Within rVV10, the (100) face of TiVN (P4/nmm) (7.5 Å film) is found to have an electronic density of states near the Fermi level (within about 0.2 eV) of 0.775 states/eV per atom.

A K atom occupying a Ba lattice site (K_Ba) in BaCuScTe2Se (Cmcm) (in the growth that favours it most) was studied in r2SCAN+rVV10 with HSE06 band edges, where its formation energy with the Fermi level at midgap equals -0.10 eV.

Within r2SCAN+rVV10, indium(III) selenide (P-3m1) is found to have an axial strain εa (%) at a volume strain of 1% of 0.14 and a % change in c per 1% change in cell volume of 0.72.

Mg3MoN4 (Pmn21) was studied in r2SCAN, where its net magnetic moment μ equals 0.00 μB per atom.

Ba3AlP3 (Cmce) was studied in r2SCAN, where its D_calc equals 4.11 g/cm³, its decomposition energy (negative if stable) equals -38 meV atom⁻¹ and its atomisation energy per atom equals 4.08 eV/atom.

Within r2SCAN, HfZrAuN (Cmcm) is found to have a Vzz at the Zr nucleus of -1.69 ×10²¹ V/m² and an EFG asymmetry parameter η at the Zr site of 0.61.

C5Cl3MnO5Sn (P2_1/c) (+2% biaxial strain in the (001) plane, other dimensions held) was studied in r2SCAN+rVV10, where its mean nearest-neighbour (NN) spacing equals 1.507 angstrom, its shortest Mn nearest-neighbour distance equals 1.820 angstrom and its distance from Mn to its farthest first-shell neighbor equals 1.856 angstrom.

Within r2SCAN+rVV10, C10H20O4 (P-1) is found to have a hole effective mass at 5° from the b axis of 16 m0 and a hole effective mass at 5° from the normal to the bc plane of 22 m0.

Within HSE06, Si2CNF (P3m1) is found to have a calculated energy gap of 3.60 eV.

GeSiS4 (I-4) (at 300 K) was studied in r2SCAN, where its lattice thermal conductivity (kL) equals 9.4 W/(m K), its lattice thermal conductivity κl in the absence of isotopic disorder equals 9.6 W/(m K), its lattice thermal conductivity at a crystallite size of 100 nm equals 5.6 W/(m K), its thermal diffusivity of the lattice equals 6.2 mm²/s, its volumetric specific heat at constant volume equals 1.51 MJ/(m³ K) and its heat-capacity-weighted phonon–phonon linewidth in per cent of frequency equals 0.69.

Mg5Pt4Zn4 (I4/m) was studied in r2SCAN, where its electronic density of states N(EF) with SO coupling equals 0.26 per eV per atom and its cohesive energy with SOC equals 3.30 eV/atom.

Ta2Nb (I4/mmm) was studied in PBEsol, where its frequency of the lowest Γ-point optical mode (negative values denote imaginary frequencies) equals 137.4 1/cm, its ab-plane electron-phonon resistivity at 300 K equals 14.43 μΩ cm, its ρph(300 K) along c equals 17.51 μΩ cm, its e-ph coupling constant equals 0.981 and its electronic mean free path ℓ at 300 K equals 3.289 nm.

Within r2SCAN, Ta2Nb3B6 (Cmmm) is found to have an electronic DOS at the Fermi energy of 0.24 per eV per atom.

Within r2SCAN+U+rVV10, Cr2VI6 (C2/m) is found to have an energy separation between the spin-up and spin-down valence band maxima of 1.35 eV and a CBM offset between the two spin channels of 1.79 eV.

Within HSE06 with spin–orbit coupling, ZnIn2Te4 (I-4) is found to have an undoped electrical conductivity over relaxation time at 900 K of 0.00054 ×10¹⁸ per Ω m s.

Within r2SCAN, La3Ir2Sn7 (Cmmm) is found to have a La 5d electron count per atom (filled states) of 2.2, a normalized first moment of the occupied La 5d projected density of states about EF of -2.41 eV, a La 4f electron count per atom (filled states) of 0.2, a normalized first moment of the occupied La 4f projected density of states about EF of -1.36 eV, an Ir 5d electron count per atom (filled states) of 8.2 and a normalized first moment of the occupied Ir 5d projected density of states about EF of -2.82 eV.

LiTl3O4 (I-42m) was studied in r2SCAN, where its energy above hull (E_hull) equals 106 meV atom⁻¹, its atomisation energy per atom equals 3.31 eV/atom, its D_calc equals 8.61 g/cm³ and its ΔHf (incl. SOC) equals -0.877 eV/atom.

LiBiS2 (R-3m) was studied in r2SCAN, where its enthalpy of formation equals -0.85 eV/atom.

Eu on BP(001) was studied in r2SCAN with HSE06 band edges (remark: this method failed a lab check: a barrier's change between two contacts on one III–V crystal; this method failed a lab check: a barrier's change between two nitrides or other such compounds on Si or Ge), where its φBn equals 1.00 eV and its φBp equals 0.95 eV.

Within r2SCAN, ScRuRhGe (F-43m) is found to have an ε2^inter(3 eV) of 14 and an ε2^inter(5 eV) of 16.

Within r2SCAN, La2Pd3InAl4 (P-4m2) is found to have an electronic DOS at the Fermi energy of 0.59 per eV per atom.

BaCaMnF7 (P2_1/c) was studied in r2SCAN+U, where its energy offset ΔE to the next same-spin valence band equals 0.00 eV.

Within r2SCAN with spin–orbit coupling, holes in GeAs2Te4 (R-3m) (remark: The undoped crystal's own electrons and holes change the coefficient by 10 μV/K or more up to 10¹⁸ per cm³ at 300 K, up to 10¹⁹ at 600 K and up to 10²⁰ at 900 K, and the second set's often at heavier doping and lower temperature too. Those values, of which some even have their sign reversed, hang on the gap, and on giving electrons and holes the same relaxation time. r2SCAN usually makes a gap too narrow. HSE06 gives these bands a gap of 0.31 eV) is found to have an absolute Seebeck coefficient S(T = 600 K) at doping level N = 1e+20 cm⁻³ of 190 μV/K and an absolute Seebeck coefficient S(T = 600 K) at doping level N = 1e+21 cm⁻³ of 72 μV/K.

ZnGa3Sb4 (I-42m) was studied in r2SCAN+rVV10, where its Zn 3d electron count per atom (filled states) equals 10, its normalized first moment of the occupied Zn 3d projected density of states about EF equals -6.87 eV, its Ga 4s electron count per atom (filled states) equals 1.2, its normalized first moment of the occupied Ga 4s projected density of states about EF equals -6.55 eV, its Ga 4p electron count per atom (filled states) equals 2.0 and its Sb 5s electron count per atom (filled states) equals 1.5.